Hf1 O6 Sc1 Sr2 (C2/m); r²SCAN; resistivity times mean free path along worst axis: 31.1 ×10⁻¹⁶ Ω m²; spin polarisation of current: -100 %
ScZrTi (P-6m2); r²SCAN; magnetic moment: 0.16 μB per atom
Cr5 V4(110) (I4/mmm), 6.1 Å thick film; HISS (remark: doubtful: it includes the strain energy of another functional's geometry); surface energy: 3.43 J/m²
Nb4 Zr1 (R-3m); HSE; density of states within about 0.2 eV of the Fermi level: 1.149 states/eV per atom; shear modulus (Hill average): 32.87 GPa; Young's modulus (Hill average): 92.06 GPa; elastic constant C11: 197.8 GPa; elastic constant C12: 145.2 GPa; elastic constant C13: 127.2 GPa
Mo1 Ta4 (R-3m), uniaxial [11-20] strain of +0.75%; PBEsol+DMFT; largest lasting moment of a d shell in the paramagnet: 0.061 μB; largest instantaneous moment of a d shell: 1.718 μB; mass enhancement of the quasiparticles: 1.015
Cr2 Np1 Rb3 Se6 (C2/m); r²SCAN+rVV10; electron effective mass: 2.60 electron masses
GdYS3 (Pnma); r²SCAN; magnetic moment: 0.00 μB per atom
Be17 Ru3 (Im-3); r²SCAN; plasma frequency: 1.64 eV; rms Fermi velocity: 2.55 ×10⁵ m/s; resistivity times mean free path: 48.5 ×10⁻¹⁶ Ω m²
chalcopyrite AgAlTe2, manganese substituting for aluminum (MnAl), growth conditions most conducive to defect formation; r²SCAN+rVV10 with HSE06 band edges (remark: further charges may be stable); formation energy with Fermi level at valence band top (charge -2): 3.94 eV
Hf2 S7 Sr3 (I4/mmm), lattice fixed to that of Ba3Hf2S7; HSE; calculated band gap: 1.45 eV
B1 F1 Mg2 O3 (Pnma), electrons; r²SCAN + spin-orbit coupling; Seebeck coefficient at 300 K (doping 1e+18 per cm³): -398 μV/K; Seebeck coefficient at 300 K (doping 1e+19 per cm³): -208 μV/K; Seebeck coefficient at 300 K (doping 1e+20 per cm³): -65 μV/K
film of amorphous Sc2O3 on monolayer WS2; dielectric-dependent PBE0 (remark: a learned potential made the glass; this method failed its lab check); calculated insulator gap: 5.777 eV
Au2 Cl2 Se1 (P-1); r²SCAN+rVV10; hole mass (at 35° from [1−11]): 0.32 m_e; hole mass (at 2° from [110]): 0.63 m_e; hole mass (at 18° from the normal to the ab plane): 4.5 m_e
Ca2 P2 S6 (P21/c); r²SCAN; energy above hull: 0.0 meV/atom; cohesive energy: 4.11 eV/atom; density: 2.50 g/cm³
Ag1 Al3 As2 Se2 (P-4m2), T = 300 K; r²SCAN; median speed (heat carriers along the worst direction): 2.0 km/s; median lifetime (heat carriers along the worst direction): 32 ps
C20H22CuO4 (P-1); r²SCAN+rVV10; hole mass (along a): 0.97 m_e